| Compound | Symmetry | System | Theory | Result | lab value |
|---|---|---|---|---|---|
| monoclinic Fe<sub>6</sub>O<sub>8</sub>(OH)<sub>2</sub>·H<sub>2</sub>O | #5 | - | r2SCAN+U+rVV10 | average volume per atom 9 Å³/atom | - |
| tetragonal LaY<sub>2</sub>Ag | #123 | - | r2SCAN | average QTAIM charge of La -0.08 e; average QTAIM charge of Y 0.99 e; average QTAIM charge of Ag -1.80 e | - |
| monoclinic Ca<sub>2</sub>CuGe<sub>2</sub> | #12 | - | r2SCAN | stiffness coefficient c<sub>46</sub> 6.4 GPa | - |
| Sc2AgGa | Fm-3m | neutral Ag-on-Sc antisite, 32-atom cell | r2SCAN | average outward breathing displacement of the defect's nearest neighbours -0.012 Å; max. displacement of host atoms 0.065 Å | - |
| Ca[B(OH)4]2 | P-1 | - | r2SCAN and r2SCAN+rVV10 | optical permittivity ε<sub>opt</sub> 2.56; ε<sub>ionic</sub> 3.85; refractive index n 1.60; double refraction 0.031; optical reflectivity at photon energies below E<sub>g</sub> 0.053; high-frequency polarizability α<sub>∞</sub> 11.5 Å³ per formula unit | refractive index 1.572 (frolovite, at 589 nm) |
| monoclinic ordered CdS<sub>0.5</sub>Se<sub>0.25</sub>Te<sub>0.25</sub> | #12 | - | PBEsol | formation energy per atom -0.4 eV/atom | - |
| orthorhombic NiPt<sub>3</sub>Ga | #63 | - | r2SCAN | stiffness coefficient c<sub>44</sub> 85.6 GPa; stiffness coefficient c<sub>55</sub> 107 GPa; stiffness coefficient c<sub>66</sub> 91.9 GPa | - |
| P63mc MgTe(10-10) on Fm-3m Rb2SnCl6(100) | - | - | r2SCAN+rVV10 | work of separation 0.302 J/m^2; closest atomic contact across the interface 2.44 Å; interfacial dipole shift 1.82 eV | - |
| monoclinic alumina | #12 | - | r2SCAN | frequency of the most intense IR-active phonon 486 cm-1; integrated intensity of the strongest infrared absorption band 1088 km/mol; total integrated IR intensity 3577 km/mol; maximum polar LO phonon wavenumber 970 cm-1 | - |
| triclinic Sr<sub>2</sub>Cr<sub>3</sub>O<sub>8</sub> | #2 | (011) surface plane, O-terminated, with O and SrCr beneath, from the bulk band edges | r2SCAN+U | CBM depth below vacuum 4.0 eV | - |
| InGa3As4 | Pm | - | SG4 | average volume per atom 24 Å³/atom | - |
| cubic Rb<sub>3</sub>SbS<sub>3</sub> | #198 | - | r2SCAN+rVV10 | 4p orbital population per Rb atom (occupied states) 6.0; centroid of the occupied Rb 4p PDOS (E<sub>VBM</sub> = 0) -10.23 eV; 5s orbital population per Sb atom (occupied states) 1.7; centroid of the occupied Sb 5s PDOS (E<sub>VBM</sub> = 0) -8.25 eV; 5p orbital population per Sb atom (occupied states) 2.7; 3p orbital population per S atom (occupied states) 5.0 | - |
| trigonal Sc<sub>2</sub>InN<sub>3</sub> | #164 | at 8 gigapascals | r2SCAN0 | calculated VBM–CBM gap 3.1 eV | - |
| Y4Pd2Zn | R-3m | - | r2SCAN | CIE 1976 lightness 75; CIELAB a* -2; b* coordinate in CIELAB colour space 19; chroma (C*<sub>ab</sub>) 19 | - |
| tetragonal Ru<sub>3</sub>ZnSi<sub>2</sub> | #123 | - | r2SCAN | formation energy per atom -0.5 eV/atom | - |
| Na2PtSe2 | Cmc21 | +1.2% uniaxial strain along [010] | HSE06 | calculated minimum direct energy gap 2.439 eV; strain energy 0.300 meV/atom; axial stress under uniaxial loading (tensile positive) 0.350 GPa | - |